We ran r2SCAN meta-GGA on tetragonal TiPt$_5$Sb in P4/mmm and found that its permittivity at 633 nm (ε1) is 9.9 and its permittivity at 633 nm (ε2) is 42.
When cubic BaCa$_3$Pd in Pm$\bar{3}$m is calculated with r2SCAN meta-GGA, the permittivity at 633 nm (ε1) is -5.1 and the permittivity at 633 nm (ε2) is 8.1.
We ran r2SCAN meta-GGA on tetragonal ScAsTe in P4/nmm and found that its permittivity at 633 nm (ε1) is 7.9 and its permittivity at 633 nm (ε2) is 14.
We ran r2SCAN meta-GGA on Y2Fe3Ni in R-3m and found that its permittivity at 633 nm (ε1) is -5.1 and its permittivity at 633 nm (ε2) is 19.
We ran r2SCAN meta-GGA on cubic TaFe$_4$Co in F$\bar{4}$3m and found that its permittivity at 633 nm (ε1) is 0.19 and its permittivity at 633 nm (ε2) is 28.
When hexagonal Sc$_6$NiSe$_2$ in P$\bar{6}$2m is calculated with r2SCAN meta-GGA, the permittivity at 633 nm (ε1) is -1.1 and the permittivity at 633 nm (ε2) is 15.
When rhombohedral ScHfNb$_2$C$_4$ in R3m is calculated with r2SCAN meta-GGA, the permittivity at 633 nm (ε1) is 5.8 and the permittivity at 633 nm (ε2) is 16.
We ran r2SCAN meta-GGA on FeNi2ZnC in P4/mmm and found that its permittivity at 633 nm (ε1) is -2.1 and its permittivity at 633 nm (ε2) is 16.